DFT results

Ca$_{3}$Ga$_{2}$N$_{4}$ (C2/c, no. 15)
functional: r2SCAN meta-GGA
phonon cutoff frequency: 707 cm^-1
maximum ω$_{LO}$(Γ): 707 cm^-1
mean phonon frequency: 323 cm^-1
Debye characteristic temperature from the first moment of the phonon spectrum: 620 K
largest gap in the vibrational density of states (VDOS): 0 cm^-1
ZPE: 60.1 meV atom⁻¹

ZnSnAs$_{2}$(110) [I$\bar{4}$2d] on a Ge(110) [Fd$\bar{3}$m] substrate
functional: r²SCAN+rVV10
ideal work of separation: 2.02 J/m²
shortest distance across the interface: 2.40 Å
interface dipole: -0.130 eV

Sr3GaP3 (Pnma)
functional: r²SCAN+rVV10
m$_{e}$* along b: 0.16 m₀
electron m* (∥ a): 0.96 m₀
electron effective mass along the c axis: 1.9 m₀

NbNi$_{2}$Ir (Pmmn, no. 59)
functional: r2SCAN meta-GGA
V$_{zz}$(Nb): 1.55 ×10²¹ V/m²
asymmetry parameter of the electric field gradient at Nb: 0.95
Nb quadrupolar coupling magnitude: 12.0 MHz
maximum niobium nuclear quadrupole resonance (NQR) frequency: 1.85 MHz
V$_{zz}$(Ni): -0.37 ×10²¹ V/m²
asymmetry parameter of the electric field gradient at Ni: 0.64